DFT results

Task: estimate the r²SCAN result for LaSeS (P4/nmm).
Answer: states at the Fermi level per eV per atom of its element (La 5d) 0.088, states at the Fermi level per eV per atom of its element (La 4f) 0.027, states at the Fermi level per eV per atom of its element (Se 4p) 0.30 and states at the Fermi level per eV per atom of its element (S 3p) 0.013

Task: estimate the r2SCAN+rVV10 result for Pd2IrSr8 (C2/m).
Answer: states at the Fermi level per eV per atom of its element (Sr 4d) 0.49, states at the Fermi level per eV per atom of its element (Ir 5d) 0.14 and states at the Fermi level per eV per atom of its element (Pd 4d) 0.085

Task: estimate the r²SCAN result for RuScB4 (Cmmm).
Answer: states at the Fermi level per eV per atom of its element (Sc 3d) 0.26, states at the Fermi level per eV per atom of its element (Ru 4d) 0.49 and states at the Fermi level per eV per atom of its element (B 2p) 0.091

Q: What does r²SCAN give for AgAu5 (Amm2)?
A: The states at the Fermi level per eV per atom of its element (Ag 4d) is 0.041 and the states at the Fermi level per eV per atom of its element (Au 5d) is 0.074.

Q: What does r²SCAN give for Hf2Ti3Sn (Fmmm)?
A: The states at the Fermi level per eV per atom of its element (Hf 5d) is 0.54, the states at the Fermi level per eV per atom of its element (Ti 3d) is 0.69, the states at the Fermi level per eV per atom of its element (Sn 5s) is 0.029 and the states at the Fermi level per eV per atom of its element (Sn 5p) is 0.15.

Task: estimate the r2SCAN+rVV10 result for Bi4Zn3Ca2 (Cmce).
Answer: states at the Fermi level per eV per atom of its element (Ca 3d) 0.16, states at the Fermi level per eV per atom of its element (Zn 3d) 0.012, states at the Fermi level per eV per atom of its element (Bi 6s) 0.012 and states at the Fermi level per eV per atom of its element (Bi 6p) 0.55

Q: What does r²SCAN give for CoFeMg2Ge2 (Ibam)?
A: The states at the Fermi level per eV per atom of its element (Fe 3d) is 0.33, the states at the Fermi level per eV per atom of its element (Co 3d) is 0.52, the states at the Fermi level per eV per atom of its element (Ge 4s) is 0.019 and the states at the Fermi level per eV per atom of its element (Ge 4p) is 0.21.

Q: What does r²SCAN give for ZnP (P-1)?
A: The states at the Fermi level per eV per atom of its element (Zn 3d) is 0.001 and the states at the Fermi level per eV per atom of its element (P 3p) is 0.017.

Q: What does r2SCAN+rVV10 give for CaHfBi (P4/nmm)?
A: The states at the Fermi level per eV per atom of its element (Ca 3d) is 0.084, the states at the Fermi level per eV per atom of its element (Hf 5d) is 0.66, the states at the Fermi level per eV per atom of its element (Bi 6s) is 0.003 and the states at the Fermi level per eV per atom of its element (Bi 6p) is 0.039.

Q: What does r²SCAN give for Ga6MnSm2 (Fm-3m)?
A: The states at the Fermi level per eV per atom of its element (Sm 5d) is 0.36, the states at the Fermi level per eV per atom of its element (Mn 3d) is 0.36, the states at the Fermi level per eV per atom of its element (Ga 4s) is 0.024 and the states at the Fermi level per eV per atom of its element (Ga 4p) is 0.15.

Task: estimate the r²SCAN result for ZnVTi2N (P4/mmm).
Answer: states at the Fermi level per eV per atom of its element (Ti 3d) 0.53, states at the Fermi level per eV per atom of its element (V 3d) 0.19, states at the Fermi level per eV per atom of its element (Zn 3d) 0.010 and states at the Fermi level per eV per atom of its element (N 2p) 0.018

Task: estimate the r²SCAN result for Co4Ce2GeP3 (P-4m2).
Answer: states at the Fermi level per eV per atom of its element (Ce 5d) 0.34, states at the Fermi level per eV per atom of its element (Ce 4f) 0.83, states at the Fermi level per eV per atom of its element (Co 3d) 0.44, states at the Fermi level per eV per atom of its element (Ge 4s) 0.031, states at the Fermi level per eV per atom of its element (Ge 4p) 0.26 and states at the Fermi level per eV per atom of its element (P 3p) 0.16

Task: estimate the r²SCAN result for GaPd9Zr2 (P4/mmm).
Answer: states at the Fermi level per eV per atom of its element (Zr 4d) 0.31, states at the Fermi level per eV per atom of its element (Pd 4d) 0.079, states at the Fermi level per eV per atom of its element (Ga 4s) 0.047 and states at the Fermi level per eV per atom of its element (Ga 4p) 0.19

Task: estimate the r²SCAN result for Sn3Co2 (R-3c).
Answer: states at the Fermi level per eV per atom of its element (Co 3d) 0.54, states at the Fermi level per eV per atom of its element (Sn 5s) 0.043 and states at the Fermi level per eV per atom of its element (Sn 5p) 0.23

Task: estimate the r²SCAN result for Pd15Mn4Ti (P4/mmm).
Answer: states at the Fermi level per eV per atom of its element (Ti 3d) 0.64, states at the Fermi level per eV per atom of its element (Mn 3d) 0.18 and states at the Fermi level per eV per atom of its element (Pd 4d) 0.67

Task: estimate the r²SCAN result for α-ThSi2-type CaSi2.
Answer: states at the Fermi level per eV per atom of its element (Ca 3d) 0.17 and states at the Fermi level per eV per atom of its element (Si 3p) 0.20

Q: What does r²SCAN give for Pa2RbCs2O7 (I4/mmm)?
A: The states at the Fermi level per eV per atom of its element (Pa 6d) is 0.028, the states at the Fermi level per eV per atom of its element (Pa 5f) is 0.32 and the states at the Fermi level per eV per atom of its element (O 2p) is 0.62.

Q: What does r²SCAN give for In2PdZr (Cmcm)?
A: The states at the Fermi level per eV per atom of its element (Zr 4d) is 1.47, the states at the Fermi level per eV per atom of its element (Pd 4d) is 0.31, the states at the Fermi level per eV per atom of its element (In 5s) is 0.052 and the states at the Fermi level per eV per atom of its element (In 5p) is 0.22.

Task: estimate the r²SCAN result for ordered Mg0.2Zn0.8Ni (P4/mmm).
Answer: states at the Fermi level per eV per atom of its element (Ni 3d) 0.33 and states at the Fermi level per eV per atom of its element (Zn 3d) 0.009

Q: What does r²SCAN give for IrYLaGe2 (C2/m)?
A: The states at the Fermi level per eV per atom of its element (La 5d) is 0.61, the states at the Fermi level per eV per atom of its element (La 4f) is 0.081, the states at the Fermi level per eV per atom of its element (Y 4d) is 0.45, the states at the Fermi level per eV per atom of its element (Ir 5d) is 0.50, the states at the Fermi level per eV per atom of its element (Ge 4s) is 0.015 and the states at the Fermi level per eV per atom of its element (Ge 4p) is 0.34.

Task: estimate the r2SCAN+rVV10 result for BiLa4TeSe2 (P2/m).
Answer: states at the Fermi level per eV per atom of its element (La 5d) 0.67, states at the Fermi level per eV per atom of its element (La 4f) 0.15, states at the Fermi level per eV per atom of its element (Bi 6s) 0.002, states at the Fermi level per eV per atom of its element (Bi 6p) 0.13, states at the Fermi level per eV per atom of its element (Te 5s) 0.002 and states at the Fermi level per eV per atom of its element (Te 5p) 0.061

Q: What does r²SCAN give for SnInPt (F-43m)?
A: The states at the Fermi level per eV per atom of its element (Pt 5d) is 0.14, the states at the Fermi level per eV per atom of its element (In 5s) is 0.046, the states at the Fermi level per eV per atom of its element (In 5p) is 0.24, the states at the Fermi level per eV per atom of its element (Sn 5s) is 0.041 and the states at the Fermi level per eV per atom of its element (Sn 5p) is 0.36.

Q: What does r²SCAN give for Pt2Co2V (Cmcm)?
A: The states at the Fermi level per eV per atom of its element (V 3d) is 1.06, the states at the Fermi level per eV per atom of its element (Co 3d) is 0.62 and the states at the Fermi level per eV per atom of its element (Pt 5d) is 0.24.

Q: What does r²SCAN give for Au4GeP10 (R3m)?
A: The states at the Fermi level per eV per atom of its element (Au 5d) is 0.071, the states at the Fermi level per eV per atom of its element (Ge 4s) is 0.083, the states at the Fermi level per eV per atom of its element (Ge 4p) is 0.087 and the states at the Fermi level per eV per atom of its element (P 3p) is 0.075.